First-principles data

## Ba2C3 (space group Pnnm, orthorhombic)
r2SCAN results
total magnetic moment: 0.00 μB per formula unit

## PrYO2 (space group R-3m, rhombohedral)
HISS results
remark: another spin order may be lower
total magnetic moment: 2.01 μB per formula unit

## Ni4Sb3Te2 (space group P6_3/mmc, hexagonal)
r2SCAN results
total magnetic moment: 0.00 μB per formula unit

## Mn2TiS6 (space group P-3m1, trigonal)
r2SCAN+rVV10 results
remark: the magnetic order is undecided
total magnetic moment: 6.00 μB per formula unit

## Eu2Au6Al3 (space group R-3c, rhombohedral)
PBE+U results
total magnetic moment: 0.00 μB per formula unit

## Ag3OsBr2Cl6 (space group C2/m, monoclinic)
r2SCAN+rVV10 results
total magnetic moment: 0.00 μB per formula unit

## Sc5NCl8 (space group C2/m, monoclinic)
r2SCAN results
total magnetic moment: 0.22 μB per formula unit

## RbKMn2F6 (space group I-42m)
LDA+U results
remark: not the ground state
total magnetic moment: 10.0 μB per formula unit

## Ga2HfO5 (space group C2/m)
HSE06 results
total magnetic moment: 0.00 μB per formula unit

## ThTl3 (space group Pm-3m, cubic)
r2SCAN results
total magnetic moment: 0.00 μB per formula unit

## GaMo3N5 (space group R-3m, rhombohedral)
r2SCAN results
remark: the magnetic order is undecided
total magnetic moment: 1.06 μB per formula unit

## FeNi5P (space group P4/mmm)
WC results
remark: other calculations of this phase find no net moment
total magnetic moment: 4.73 μB per formula unit

## TiGe3 (space group I4/mmm, tetragonal)
r2SCAN results
total magnetic moment: 0.00 μB per formula unit

## Hf2SiO6 (space group I4_1/a, tetragonal)
r2SCAN results
total magnetic moment: 0.00 μB per formula unit

## AgCo (space group R-3m, rhombohedral)
PBE results
remark: another spin order may be lower
total magnetic moment: 1.71 μB per formula unit

## CuCdAlS3 (space group C222_1, orthorhombic)
r2SCAN results
total magnetic moment: 0.00 μB per formula unit